Calculated properties

Calculations on H_i in CdBe4Te5 (space group P2_1, no. 4) with r²SCAN+rVV10, against HSE06's band edges yield a depth of the defect's deepest level from the nearer band edge of 0.68 eV, a donor ionization energy of 2.11 eV, an acceptor level position above E_v of 0.68 eV and a formation energy of interstitial H⁺ with the Fermi level at the valence band maximum of 1.48 eV. With r²SCAN+rVV10, against HSE06's band edges, we obtain for H_i in Dy2Se2S (space group Immm, no. 71) (remark: 4f levels left out) a depth of the defect's deepest level from the nearer band edge of 0.20 eV, a donor ionization energy of 0.20 eV and an acceptor level position above E_v of 1.55 eV. With r²SCAN, against HSE06's band edges, we obtain for Na_Sr in Sr5Si2N6 (space group P2_12_12_1, no. 19) a depth of the defect's deepest level from the nearer band edge of 0.66 eV and a dopant acceptor level above the VBM of 0.66 eV.